{"formula": "RuCoBr6", "sg": "P-31m", "xc": "r²SCAN+rVV10", "remark": "another spin order may be lower", "total magnetic moment per formula unit [μB]": 4.57}
{"formula": "BaFeSiO4", "sg": "Cc", "xc": "r²SCAN+U", "total spin moment [μB/formula unit]": 0.00}
{"formula": "BiMnPtO6", "sg": "P42nm", "xc": "r2SCAN", "total spin moment per formula unit [μB]": 0.00}
{"formula": "SmErO3", "sg": "Pnma", "xc": "r²SCAN+rVV10", "remark": "4f moments left out", "magnetic moment [μB per formula unit]": 0.00}
{"formula": "TaCO4", "sg": "C2/m", "xc": "r²SCAN+rVV10", "magnetic moment [μB per formula unit]": 0.00}
{"formula": "GdNbO4", "sg": "P2/c", "xc": "BEEF-vdW", "remark": "other calculations of this phase find no net moment", "magnetic moment [μB/formula unit]": 7.00}
{"formula": "FeCo2CSn", "sg": "P4/mmm", "xc": "PBE", "remark": "another spin order may be lower", "magnetic moment per formula unit [μB]": 2.39}
{"formula": "Hf2ON2", "sg": "P1", "xc": "r2SCAN", "magnetic moment [μB per formula unit]": 0.00}
{"formula": "Mo2MnB4", "sg": "Immm", "xc": "r2SCAN", "magnetic moment [μB/formula unit]": 0.00}
{"formula": "Ba2BeF6", "sg": "C2/c", "xc": "r2SCAN", "total magnetic moment per formula unit [μB]": 0.00}
{"formula": "Tl2VCS", "sg": "P-6m2", "xc": "r2SCAN", "remark": "another spin order may be lower", "magnetic moment [μB/formula unit]": 1.03}
{"formula": "Rb4KAu2Br3", "sg": "P4/mmm", "xc": "r²SCAN+rVV10", "total spin moment per formula unit [μB]": 0.00}
{"formula": "GdRuIrGe2", "sg": "I-4m2", "xc": "r2SCAN", "total spin moment [μB/formula unit]": 0.00}
{"formula": "Li2ZnCoF7", "sg": "Imma", "xc": "PBE+U", "total spin moment per formula unit [μB]": 0.00}
{"formula": "GeSi8C9", "sg": "P3m1", "xc": "r²SCAN+rVV10", "total magnetic moment [μB per formula unit]": 0.00}
{"formula": "CaIn2S4", "sg": "I-4", "xc": "r²SCAN+rVV10", "magnetic moment [μB per formula unit]": 0.00}
{"formula": "perovskite SrBiO3", "xc": "HSE06", "magnetic moment per formula unit [μB]": 0.00}
{"formula": "MnNiTe", "sg": "R3m", "xc": "PBEsol+SOC", "total magnetic moment per formula unit [μB]": 0.00}
{"formula": "Sc2MgZrAs4", "sg": "I4/mmm", "xc": "r2SCAN", "magnetic moment [μB per formula unit]": 0.00}
{"formula": "BeSiN2", "sg": "Cc", "xc": "r2SCAN", "magnetic moment per formula unit [μB]": 0.00}
{"formula": "AgIO3", "sg": "R3c", "xc": "r²SCAN+rVV10", "magnetic moment [μB/formula unit]": 0.00}
{"formula": "IrSb", "sg": "P63/mmc", "xc": "PBE", "magnetic moment [μB per formula unit]": 0.00}
{"formula": "CrF3", "sg": "R-3c", "xc": "r2SCAN", "remark": "other calculations of this phase find no net moment", "magnetic moment per formula unit [μB]": 3.0}
{"formula": "Sr3CaGa", "sg": "P42/mnm", "xc": "r2SCAN", "total magnetic moment per formula unit [μB]": 0.04}
{"formula": "C10H8Cl2CuN2", "sg": "P-1", "xc": "r²SCAN+rVV10", "total magnetic moment [μB/formula unit]": 1.00}
{"formula": "GaS", "sg": "R3m", "xc": "r2SCAN", "magnetic moment [μB per formula unit]": 0.00}
{"formula": "K2CaBr4", "sg": "Pbam", "xc": "r²SCAN+rVV10", "net magnetic moment [μB per formula unit]": 0.00}
{"formula": "PuIr3B2", "sg": "P6/mmm", "xc": "HSE06", "remark": "other calculations of this phase find no net moment", "total spin moment [μB per formula unit]": 5.38}
{"formula": "CsCuS", "sg": "Cmcm", "xc": "HSE06", "magnetic moment [μB/formula unit]": 0.00}
{"formula": "MgIr2Al", "sg": "P4/mmm", "xc": "r2SCAN", "total magnetic moment per formula unit [μB]": 0.00}
{"formula": "TaCo2Ga", "sg": "P4/mmm", "xc": "SCAN", "remark": "another spin order may be lower", "net magnetic moment [μB/formula unit]": 2.04}
{"formula": "LuNi2Ge2", "sg": "I4/mmm", "xc": "r2SCAN", "net magnetic moment [μB/formula unit]": 0.00}